With PBEsol+DMFT at 600 K with a fixed double counting, paramagnetic, we obtain for HfTi7 (Fm-3m) (double counting: fixed, bands: pbesol, kelvin: 600) a paramagnet's gap by DMFT of 0.0 eV, a mass enhancement by DMFT of 1.22, an electronic heat capacity coefficient γ by DMFT, per formula unit of 40.7 mJ/(mol K²), a paramagnet's largest lasting local moment along one axis by DMFT of 0.26 μB and a largest instantaneous local moment along one axis by DMFT of 1.69 μB.

With r2SCAN+DMFT at 600 K with a fixed double counting, paramagnetic, we obtain for Fe3Au (No. 223) (double counting: fixed, bands: r2scan, kelvin: 600) a paramagnet's gap by DMFT of 0.0 eV, a paramagnet's largest lasting local moment along one axis by DMFT of 2.29 μB and a largest instantaneous local moment along one axis by DMFT of 2.61 μB.

With r2SCAN+DMFT at 600 K with a fixed double counting, paramagnetic, we obtain for Ti11MnO4 (No. 194) (double counting: fixed, bands: r2scan, kelvin: 600) a paramagnet's gap by DMFT of 0.0 eV, a lasting local moment by DMFT of 2.05 μB and an instantaneous local moment by DMFT of 2.79 μB.

With PBEsol+DMFT at 600 K with a fixed double counting, paramagnetic, we obtain for Fe10Ge3Si3 (No. 189) (double counting: fixed, bands: pbesol, kelvin: 600) a paramagnet's gap by DMFT of 0.0 eV, a mass enhancement by DMFT of 3.16, an electronic heat capacity coefficient γ by DMFT, per formula unit of 313.7 mJ/(mol K²), a paramagnet's largest lasting local moment along one axis by DMFT of 1.49 μB and a largest instantaneous local moment along one axis by DMFT of 2.19 μB.

Calculations on FeNiSb (F-43m) (double counting: fixed, bands: r2scan, kelvin: 600) with r2SCAN+DMFT at 600 K with a fixed double counting, paramagnetic yield a paramagnet's gap by DMFT of 0.0 eV, a paramagnet's largest lasting local moment along one axis by DMFT of 2.61 μB and a largest instantaneous local moment along one axis by DMFT of 2.80 μB.

With PBEsol+DMFT at 600 K with a fixed double counting, paramagnetic, we obtain for Co12Ni10PtB6 (No. 225) (double counting: fixed, bands: pbesol, kelvin: 600) a paramagnet's gap by DMFT of 0.0 eV, a mass enhancement by DMFT of 1.89, an electronic heat capacity coefficient γ by DMFT, per formula unit of 215.1 mJ/(mol K²), a paramagnet's largest lasting local moment along one axis by DMFT of 0.60 μB and a largest instantaneous local moment along one axis by DMFT of 1.55 μB.

Calculations on Ba5Tc6O18 (No. 187) (double counting: following, bands: r2scan, kelvin: 600) with r2SCAN+DMFT at 600 K, paramagnetic yield a paramagnet's gap by DMFT of 0.0 eV and an instantaneous local moment by DMFT of 2.29 μB.

With PBEsol+DMFT at 600 K with a fixed double counting, paramagnetic, we obtain for Co2PdGa3 (No. 164) (double counting: fixed, bands: pbesol, kelvin: 600) a paramagnet's gap by DMFT of 0.0 eV, a mass enhancement by DMFT of 1.75, an electronic heat capacity coefficient γ by DMFT, per formula unit of 26.5 mJ/(mol K²), a paramagnet's largest lasting local moment along one axis by DMFT of 0.44 μB and a largest instantaneous local moment along one axis by DMFT of 1.42 μB.

Calculations on ZrTaN3 (Ibca) (double counting: following, bands: r2scan, kelvin: 600) with r2SCAN+DMFT at 600 K, paramagnetic yield a paramagnet's gap by DMFT of 2.1 eV, a lasting local moment by DMFT of 0.08 μB and an instantaneous local moment by DMFT of 1.417 μB.

With PBEsol+DMFT at 600 K with a fixed double counting, paramagnetic, we obtain for La2Mn3Cu9As7 (P-6) a paramagnet's gap by DMFT of 0.0 eV, a largest instantaneous local moment along one axis by DMFT of 3.91 μB and a paramagnet's largest lasting local moment along one axis by DMFT of 3.82 μB.

Calculations on V2CoC2 (I4/mmm) (double counting: fixed, bands: pbesol, kelvin: 600) with PBEsol+DMFT at 600 K with a fixed double counting, paramagnetic yield a paramagnet's gap by DMFT of 0.0 eV, a mass enhancement by DMFT of 2.57, an electronic heat capacity coefficient γ by DMFT, per formula unit of 31.9 mJ/(mol K²), a paramagnet's largest lasting local moment along one axis by DMFT of 0.78 μB and a largest instantaneous local moment along one axis by DMFT of 1.73 μB.

Calculations on Ni4B3 (No. 15) with r2SCAN+DMFT at 600 K with a fixed double counting, paramagnetic yield a paramagnet's gap by DMFT of 0.0 eV, a mass enhancement by DMFT of 1.24, an electronic heat capacity coefficient γ by DMFT, per formula unit of 7.1 mJ/(mol K²), a largest instantaneous local moment along one axis by DMFT of 1.03 μB and a paramagnet's largest lasting local moment along one axis by DMFT of 0.05 μB.